[r²SCAN+rVV10 with HSE06 band edges] orthorhombic CsAgCl2, V_Cl, 4c site at fractional coordinates (0, 0.72, 0.25), growth optimized for forming this defect: energy of formation for net charge +1 with the electron chemical potential at the VBM = -0.31 eV, energy of formation for net charge -1 with the electron chemical potential at the VBM = 3.09 eV
[HSE06 hybrid DFT] orthorhombic Ca2ZnNi2 in Immm, #71, +1.6% biaxial strain in (100), no Poisson relaxation: lowest optical-branch frequency at the BZ center (negative for an imaginary mode) = 76.96 cm^-1
[r²SCAN with HSE06 band edges] 4H-carborundum, W_Si, under growth conditions most conducive to the defect, on the 2a site at (0, 0, 0): energy of defect formation with the Fermi level at the gap centre = 4.12 eV
[TASK] vacancy-ordered double perovskite Rb2SeBr6 in Fm-3m, -1.2% uniaxial strain along [111] (remark: doubtful): electron band mass = 0.56 m0
[AM05] Sr2MgSb2 in Cmc21: ΔH_f = -0.90 eV per atom
[r2SCAN meta-GGA] rhombohedral MnRh2In in R-3m, #166: magnetization M = 0.00 μ_B/atom
[r2SCAN meta-GGA] orthorhombic LaY6Pd3 in Cmc21, #36: product of resistivity and electron mean free path along the least favourable axis = 85.4 ×10⁻¹⁶ Ω m²
[r2SCAN meta-GGA] cubic Rh3SnH in Pm-3m, #221: Drude plasma frequency = 4.01 eV, Fermi velocity v_F (rms) = 3.87 ×10⁵ m/s, ρ_0 × λ = 12.4 ×10⁻¹⁶ Ω m²